ordered Zn0.5Hg0.5TiO3 in R3
functional: HSE06
remark: doubtful: the cell and its end members may not have kept one structure
alloy formation enthalpy from the R-3 parent compounds ZnTiO3 and HgTiO3: 17.23 meV atom⁻¹